Crystal  Space group  Case  Theory  Remark  Result
In substituting for Si at the NiSi(001)/Si(001) interface  -  impurity sheet density 1.12×10¹⁴ cm⁻²  DFT (r2SCAN)  an idealized interface; this method failed its lab check  shift of the electron barrier (doped less clean) -0.04 eV
Ag2 Ba1  I41/amd, #141  -  DFT (r2SCAN)  -  mean Bader charge (Ba) 1.28 e; mean Bader charge (Ag) -0.64 e